1. MgInSc2Ni (Cmcm): TM cell volume (20 atoms) 387.9 Å³
2. Zr6Ru7Ga16 (Fm-3m): r2SCAN meta-GGA cell volume (Z = 4) 1872 Å³
3. ZnTiHf (P4/nmm): HISS+SOC unit cell volume 107.5 Å³, number of atoms in the cell 6
4. Ni5Pd2Fe2 (C2/m): r²SCAN+rVV10 volume of the conventional unit cell 212.2 Å³, number of atoms in the cell 18, volume per atom 11.79 Å³
5. Ru3ScY2 (Cmmm): r2SCAN meta-GGA unit cell volume (Z = 4) 442.1 Å³
6. AuPd6Fe (P4/mmm): EAM (force field) cell volume V (Z = 1) 117.1 Å³
7. ordered Cs0.5Rb0.5Au (Amm2): PET-OMat-S (machine-learned potential) volume of the conventional unit cell (8 atoms) 320.8 Å³
8. Rh5CrV2 (Imm2): r2SCAN meta-GGA (remark: doubtful) volume of the unit cell (32 atoms) 431.3 Å³
9. AlB2-type yttrium diboride: BLYP unit-cell volume (Z = 1) 37.29 Å³
10. CuCd2AlTe4 (I-42m): r2SCAN meta-GGA unit cell volume (16 atoms) 498.4 Å³
11. Sn2PdAg5 (Pmm2): MACE-MPA-0 (machine-learned potential) unit cell volume (8 atoms) 151.1 Å³, volume per atom 18.89 Å³
12. ScGa2In5N8 (P3m1): r2SCAN meta-GGA volume of the unit cell 231.2 Å³, number of atoms in the cell 16